crystal; symmetry; theory; result
BSnY3; Pm-3m; DFT-r2SCAN; "unscreened plasma energy of free electrons 1.78 eV; lowest plasmon 13.51 eV; sunlight absorbed by an opaque piece 54 %; daylight through a 10 nm film 30 %; mean interband ε2 from 800 to 2500 nm 18"
Ca2LaZn9; R-3m; DFT-r2SCAN; "unscreened plasma energy of free electrons 4.20 eV; least unscreened plasma energy over polarisations 3.67 eV; lowest plasmon 11.76 eV; plasmonic quality −ε1/ε2 at 633 nm 0.93; sunlight absorbed by an opaque piece 29 %; daylight through a 10 nm film 26 %"
BiMn6O12P; F-43m; r²SCAN+U; "unscreened plasma energy of free electrons 1.41 eV; sunlight absorbed by an opaque piece 82 %; daylight through a 10 nm film 77 %; mean interband ε2 from 800 to 2500 nm 2.5"
AgAs2Y; Pnma; DFT-r2SCAN; "unscreened plasma energy of free electrons 2.36 eV; least unscreened plasma energy over polarisations 0.73 eV; lowest plasmon 15.26 eV; sunlight absorbed by an opaque piece 51 %; daylight through a 10 nm film 21 %; width of hyperbolic range 0.00 eV"
PuMn2Si2; I4/mmm; DFT-r2SCAN; "unscreened plasma energy of free electrons 1.52 eV; lowest plasmon 16.25 eV; sunlight absorbed by an opaque piece 48 %; daylight through a 10 nm film 23 %; mean interband ε2 from 800 to 2500 nm 29"
Cu10InLa; Pmmm; DFT-r2SCAN; "unscreened plasma energy of free electrons 4.74 eV; least unscreened plasma energy over polarisations 4.33 eV; lowest plasmon 10.77 eV; plasmonic quality −ε1/ε2 at 633 nm 0.81; sunlight absorbed by an opaque piece 30 %; daylight through a 10 nm film 30 %"
CaNi3Sc2; P4/mmm; DFT-r2SCAN; "unscreened plasma energy of free electrons 5.41 eV; least unscreened plasma energy over polarisations 5.02 eV; lowest plasmon 12.30 eV; plasmonic quality −ε1/ε2 at 633 nm 0.32; sunlight absorbed by an opaque piece 39 %; daylight through a 10 nm film 44 %"
GaRh2Sc4Zn; R-3m; DFT-r2SCAN; "unscreened plasma energy of free electrons 4.51 eV; lowest plasmon 13.50 eV; plasmonic quality −ε1/ε2 at 633 nm 0.07; sunlight absorbed by an opaque piece 43 %; daylight through a 10 nm film 52 %; width of hyperbolic range 0.00 eV"
Au3Ca4Cu; Pmm2; DFT-r2SCAN; "unscreened plasma energy of free electrons 4.48 eV; least unscreened plasma energy over polarisations 3.74 eV; lowest plasmon 8.32 eV; plasmonic quality −ε1/ε2 at 633 nm 0.49; sunlight absorbed by an opaque piece 37 %; daylight through a 10 nm film 42 %"
GaRu5V4; P4/mmm; DFT-r2SCAN; "unscreened plasma energy of free electrons 3.83 eV; least unscreened plasma energy over polarisations 1.63 eV; lowest plasmon 12.95 eV; sunlight absorbed by an opaque piece 39 %; daylight through a 10 nm film 10 %; width of hyperbolic range 0.00 eV"
IrScSi2; Pnma; DFT-r2SCAN; "unscreened plasma energy of free electrons 2.54 eV; least unscreened plasma energy over polarisations 1.14 eV; lowest plasmon 19.89 eV; sunlight absorbed by an opaque piece 52 %; daylight through a 10 nm film 20 %; width of hyperbolic range 0.05 eV"
InNi2Te; Pbcm; DFT-r2SCAN; "unscreened plasma energy of free electrons 4.02 eV; least unscreened plasma energy over polarisations 3.69 eV; lowest plasmon 15.19 eV; plasmonic quality −ε1/ε2 at 633 nm 0.20; sunlight absorbed by an opaque piece 39 %; daylight through a 10 nm film 28 %"